LaPd9Bi2 (P4/mmm, no. 123) by DFT (r2SCAN) => number of 5d electrons per lanthanum atom in filled states 2.2, centre of gravity of the occupied La 5d states with respect to the Fermi energy -3.13 eV, number of 4f electrons per lanthanum atom in filled states 0.3, centre of gravity of the occupied La 4f states with respect to the Fermi energy -2.54 eV, number of 4d electrons per palladium atom in filled states 9.3, centre of gravity of the occupied Pd 4d states with respect to the Fermi energy -2.83 eV
Ba2Cu3F12 (P-1, no. 2) by DFT (r2SCAN) => number of 5p electrons per barium atom in filled states 6.0, mean energy of the filled barium 5p states measured from the valence band edge -10.21 eV, number of 3d electrons per copper atom in filled states 8.8, mean energy of the filled copper 3d states measured from the valence band edge -3.73 eV, number of 2p electrons per fluorine atom in filled states 5.7, mean energy of the filled fluorine 2p states measured from the valence band edge -3.46 eV
Mg2TiCo5B2 (P4/mbm) by DFT (r2SCAN) => number of 3d electrons per titanium atom in filled states 3.0, centre of gravity of the occupied Ti 3d states with respect to the Fermi energy -2.17 eV, number of 3d electrons per cobalt atom in filled states 8.0, centre of gravity of the occupied Co 3d states with respect to the Fermi energy -1.78 eV, number of 2p electrons per boron atom in filled states 2.8, centre of gravity of the occupied B 2p states with respect to the Fermi energy -4.23 eV
GdCmS3 (Pnma, no. 62) by DFT (r2SCAN) => number of 3p electrons per sulfur atom in filled states 4.6, mean energy of the filled sulfur 3p states measured from the valence band edge -2.17 eV
La2Pd2In (Cmmm, no. 65) by DFT (r2SCAN) => number of 5d electrons per lanthanum atom in filled states 2.0, centre of gravity of the occupied La 5d states with respect to the Fermi energy -2.23 eV, number of 4f electrons per lanthanum atom in filled states 0.2, centre of gravity of the occupied La 4f states with respect to the Fermi energy -2.01 eV, number of 4d electrons per palladium atom in filled states 9.2, centre of gravity of the occupied Pd 4d states with respect to the Fermi energy -3.30 eV
MoCr2 (Fd-3m, no. 227) by DFT (r2SCAN) => number of 4d electrons per molybdenum atom in filled states 5.2, centre of gravity of the occupied Mo 4d states with respect to the Fermi energy -2.53 eV, number of 3d electrons per chromium atom in filled states 5.1, centre of gravity of the occupied Cr 3d states with respect to the Fermi energy -2.21 eV
Ru2MnGe (Fm-3m) by DFT (r2SCAN) => number of 4p electrons per germanium atom in filled states 2.8, centre of gravity of the occupied Ge 4p states with respect to the Fermi energy -4.68 eV
NaGaThCl6 (P4_2nm, no. 102) by r2SCAN+rVV10 => number of 4s electrons per gallium atom in filled states 1.9, mean energy of the filled gallium 4s states measured from the valence band edge -2.25 eV, number of 4p electrons per gallium atom in filled states 0.8, number of 6d electrons per thorium atom in filled states 2.0, number of 5f electrons per thorium atom in filled states 0.6, mean energy of the filled thorium 5f states measured from the valence band edge -2.22 eV
Rb4KTl3I8 (R-3m, no. 166) by r2SCAN+rVV10 => number of 4p electrons per rubidium atom in filled states 6.0, mean energy of the filled rubidium 4p states measured from the valence band edge -9.85 eV, number of 3p electrons per potassium atom in filled states 6.0, mean energy of the filled potassium 3p states measured from the valence band edge -12.69 eV, number of 6s electrons per thallium atom in filled states 2.0, mean energy of the filled thallium 6s states measured from the valence band edge -3.58 eV
Y4PdTe2Se (P2/m, no. 10) by r2SCAN+rVV10 => number of 5p electrons per tellurium atom in filled states 4.6, centre of gravity of the occupied Te 5p states with respect to the Fermi energy -4.06 eV, number of 4p electrons per selenium atom in filled states 4.6, centre of gravity of the occupied Se 4p states with respect to the Fermi energy -4.90 eV
Mg2Mn12P7 (P-6) by DFT (r2SCAN) => number of 3d electrons per manganese atom in filled states 5.8, centre of gravity of the occupied Mn 3d states with respect to the Fermi energy -2.74 eV, number of 3p electrons per phosphorus atom in filled states 4.1, centre of gravity of the occupied P 3p states with respect to the Fermi energy -5.04 eV
Tl2Pb3PaSe6 (C2/m, no. 12) by r2SCAN+rVV10 => number of 6s electrons per thallium atom in filled states 1.9, mean energy of the filled thallium 6s states measured from the valence band edge -5.06 eV, number of 6p electrons per thallium atom in filled states 1.0, number of 6s electrons per lead atom in filled states 1.9, mean energy of the filled lead 6s states measured from the valence band edge -8.15 eV, number of 6p electrons per lead atom in filled states 1.5
Ni8Ge2Si (Immm, no. 71) by DFT (r2SCAN) => number of 3d electrons per nickel atom in filled states 8.9, centre of gravity of the occupied Ni 3d states with respect to the Fermi energy -2.04 eV, number of 4s electrons per germanium atom in filled states 1.5, centre of gravity of the occupied Ge 4s states with respect to the Fermi energy -10.06 eV, number of 4p electrons per germanium atom in filled states 3.2, centre of gravity of the occupied Ge 4p states with respect to the Fermi energy -4.66 eV
EuGe2 (Cmmm) by DFT (r2SCAN) => number of 5d electrons per europium atom in filled states 1.7, centre of gravity of the occupied Eu 5d states with respect to the Fermi energy -3.22 eV, number of 4f electrons per europium atom in filled states 6.8, centre of gravity of the occupied Eu 4f states with respect to the Fermi energy -0.49 eV, number of 4s electrons per germanium atom in filled states 1.3, centre of gravity of the occupied Ge 4s states with respect to the Fermi energy -8.74 eV
NaTlCeCl6 (P-31c) by r2SCAN+rVV10 => number of 6s electrons per thallium atom in filled states 1.9, mean energy of the filled thallium 6s states measured from the valence band edge -2.77 eV, number of 6p electrons per thallium atom in filled states 0.7, number of 5d electrons per cerium atom in filled states 2.0, number of 4f electrons per cerium atom in filled states 1.0, mean energy of the filled cerium 4f states measured from the valence band edge -1.52 eV
Fe2PtGe (P4/mmm, no. 123) by DFT (r2SCAN) => number of 4p electrons per germanium atom in filled states 3.1, centre of gravity of the occupied Ge 4p states with respect to the Fermi energy -4.83 eV
Sr2Zn3O5 (Immm, no. 71) by DFT (r2SCAN) => number of 3d electrons per zinc atom in filled states 9.9, mean energy of the filled zinc 3d states measured from the valence band edge -5.71 eV, number of 2p electrons per oxygen atom in filled states 5.4, mean energy of the filled oxygen 2p states measured from the valence band edge -2.88 eV
SrGeO3 (P-1) by DFT (r2SCAN) => number of 4s electrons per germanium atom in filled states 0.5, mean energy of the filled germanium 4s states measured from the valence band edge -6.61 eV, number of 4p electrons per germanium atom in filled states 1.0, mean energy of the filled germanium 4p states measured from the valence band edge -3.48 eV, number of 2p electrons per oxygen atom in filled states 5.1, mean energy of the filled oxygen 2p states measured from the valence band edge -1.71 eV
MnTiO4 (P2/c, no. 13) by r2SCAN+U => number of 3d electrons per manganese atom in filled states 4.7, mean energy of the filled manganese 3d states measured from the valence band edge -4.07 eV, number of 3d electrons per titanium atom in filled states 1.8, mean energy of the filled titanium 3d states measured from the valence band edge -3.44 eV, number of 2p electrons per oxygen atom in filled states 4.9, mean energy of the filled oxygen 2p states measured from the valence band edge -2.83 eV
Ni2PdSb6 (P-31m, no. 162) by DFT (r2SCAN) => number of 5p electrons per antimony atom in filled states 3.3, centre of gravity of the occupied Sb 5p states with respect to the Fermi energy -3.31 eV
Y4ZnGe3 (Pmm2) by DFT (r2SCAN) => number of 4p electrons per germanium atom in filled states 3.1, centre of gravity of the occupied Ge 4p states with respect to the Fermi energy -2.58 eV
C9H12N2O4 (P2_1, no. 4) by r2SCAN+rVV10 => number of 2p electrons per carbon atom in filled states 2.8, mean energy of the filled carbon 2p states measured from the valence band edge -4.24 eV, number of 1s electrons per hydrogen atom in filled states 0.6, mean energy of the filled hydrogen 1s states measured from the valence band edge -5.43 eV, number of 2p electrons per oxygen atom in filled states 4.6, mean energy of the filled oxygen 2p states measured from the valence band edge -3.23 eV
Mg2RhAg (P4/mmm) by DFT (r2SCAN) => number of 4d electrons per rhodium atom in filled states 8.9, centre of gravity of the occupied Rh 4d states with respect to the Fermi energy -2.06 eV, number of 4d electrons per silver atom in filled states 9.9, centre of gravity of the occupied Ag 4d states with respect to the Fermi energy -5.71 eV
RbMnP2Se7 (P1, no. 1) by r2SCAN+rVV10 => number of 4p electrons per rubidium atom in filled states 6.0, centre of gravity of the occupied Rb 4p states with respect to the Fermi energy -11.07 eV, number of 3d electrons per manganese atom in filled states 5.3, centre of gravity of the occupied Mn 3d states with respect to the Fermi energy -3.36 eV, number of 3p electrons per phosphorus atom in filled states 3.0, number of 4p electrons per selenium atom in filled states 4.5